{"compound": "orthorhombic SnTa", "space_group": "No. 44", "method": "r²SCAN", "total magnetic moment per atom [μB/atom]": 0.00}
{"compound": "orthorhombic Fe₂GeO₅", "space_group": "No. 63", "system": "(010) surface plane, 9.8 Å slab", "method": "HSE12s", "total magnetic moment per atom [μB/atom]": 1.25}